Computed values

We ran r²SCAN on BaLa$_{2}$BeO$_{5}$ (#14) and found that its shear elastic modulus is 59 GPa and its Young modulus is 152 GPa.

When CoFeTi$_{4}$S$_{8}$ (#2) is calculated with r²SCAN, the atomic volume is 16.7 Å3/atom.

We ran r2SCAN+rVV10 on BaCoSn (#129) and found that its computed E$_{g}$ (with SOC) is 0.00 eV.

We ran r²SCAN on Ir-193 Moessbauer spectrometry of Rb$_{3}$NaIrO$_{6}$ (#167) and found that its Ir Mössbauer isomer shift with respect to iridium metal is 2.48 mm/s.

When electrons in the conduction band of Sr$_{2}$SiSe$_{2}$S$_{2}$ (#11) is calculated with r2SCAN+SOC, the S (900 K, doping 1e+18 cm⁻³) is -662 μV/K, the S (900 K, doping 1e+19 cm⁻³) is -465 μV/K, the S (900 K, doping 1e+20 cm⁻³) is -272 μV/K and the S (900 K, doping 1e+21 cm⁻³) is -120 μV/K.

When NbSeBr (#160) is calculated with HSE, the computed smallest direct band-gap energy E$_{g}$,dir is 1.32 eV.

We ran r²SCAN on Hf$_{2}$CS (#166) (remark: doubtful) and found that its ω$_{p}$ ∥ c is 1.474 eV, its direction-averaged resistivity scaling figure of merit (ρ$_{0λ}$) is 24.57 10⁻¹⁶ Ω m² and its ρ × λ parallel to the c axis is 90.58 10⁻¹⁶ Ω m².

We ran r2SCAN shifted to the HSE06 gap on Li$_{2}$YSbS$_{4}$ (#74) and found that its computed absorption edge offset above E$_{g}$ is 0.69 eV, its optical absorption edge at 10 μm⁻¹ (direct transitions only) is 3.07 eV, its direct absorption coefficient at 589 nm is 0.00 per μm and its ideal solar cell efficiency for a 0.5 μm thick absorber with direct absorption only is 4.7 %.

When beta-osmium tetraphosphide (at 300 kelvin) is calculated with r²SCAN, the heat-carrier mean free path (median) is 210 nm, the κ-weighted median phonon speed is 4.0 km s⁻¹ and the median relaxation time of heat-carrying phonons is 47 ps.

We ran r²SCAN on LaZnGeO (P4/nmm) and found that its bulk modulus B is 68 GPa.

We ran SOGGA on Fe substituting for Mn in L12 MnPt3 (Pm-3m) (1 in 8) and found that its spin polarisation of the electronic states near the Fermi level is 26.61 %, its cell spin magnetic moment is 33.93 μB and its maximum local spin moment is 3.708 μB.

When amorphous Y$_{2}$O$_{3}$/La$_{2}$O$_{3}$-doped HfO$_{2}$ (10.2 mol% Y$_{2}$O$_{3}$ and 3.4 mol% La$_{2}$O$_{3}$) is calculated with r2SCAN+rVV10 (remark: a learned potential made the glass), the vibrational specific heat (harmonic, T = 100 K) is 0.125 J/g·K, the vibrational specific heat (harmonic, T = 150 K) is 0.185 J/g·K, the vibrational specific heat (harmonic, T = 200 K) is 0.232 J/g·K, the vibrational specific heat (harmonic, T = 250 K) is 0.266 J/g·K, the vibrational specific heat (harmonic, T = 300 K) is 0.291 J/g·K and the vibrational specific heat (harmonic, T = 400 K) is 0.322 J/g·K.

When FeRuSb4 (P2/m) is calculated with r²SCAN, the magnitude of the Fe spin magnetic moment with spin-orbit coupling is 1.68 μB.

When BaSn(PO4)2 (C2/m) is calculated with r2SCAN+rVV10, the net magnetic moment μ is 0.00 μ_B/atom.

We ran HSE on InAl5As3Sb3 (P3m1) (-1% biaxial strain in the (11-20) plane) and found that its lowest zone-center optical phonon frequency (negative if imaginary) is 34.65 cm⁻¹.

When Ba$_{2}$MnZrSe$_{5}$ (#36) is calculated with r2SCAN+rVV10, the hole effective mass along [001] is 2.4 m_0, the hole effective mass along b is 3.3 m_0 and the hole effective mass along [100] is 13 m_0.